| Formula | Symmetry | Theory | Remark | Result |
|---|---|---|---|---|
| orthorhombic Fe4O3F5 | No. 63 | r2SCAN+U | - | conventional cell volume 540.5 Å³; number of formula units Z 4 |
| ZnO | P63mc | DFT (PBEsol) | - | conventional cell volume 141.2 Å³; number of atoms in the cell 12 |
| SrAg2Se2 | P-3m1 | DFT (r2SCAN) | - | conventional cell volume 124.3 Å³; number of atoms in the cell 5 |
| orthorhombic TaNiTe5 | No. 63 | r2SCAN+rVV10 | - | conventional cell volume 747.3 Å³; number of formula units Z 4 |
| rhombohedral CdZn6Se3Te4 | No. 160 | DFT (r2SCAN) | - | conventional cell volume (hexagonal axes, Z = 3) 1128 Å³ |
| tetragonal C6H8FNSe2 | No. 76 | r2SCAN+D3(BJ) | doubtful: the cell isn't fully relaxed | conventional cell volume (72 atoms) 744.6 Å³; volume per atom 10.34 Å³ |
| Ba2PtGa | P21/m | DFT (r2SCAN) | - | conventional cell volume (Z = 2) 260.9 Å³ |
| tetragonal K4Mg4As2BiSb | No. 107 | hybrid DFT (HSE06) | - | conventional cell volume (Z = 2) 716.7 Å³ |